ScP2S6 [R3]; r2SCAN+rVV10; C15: 3.5 GPa
MgRhAgIn [F-43m]; r2SCAN meta-GGA; shortest Mg–Ag distance: 2.80 Å; shortest Mg–Rh distance: 2.80 Å; shortest Rh–In distance: 2.80 Å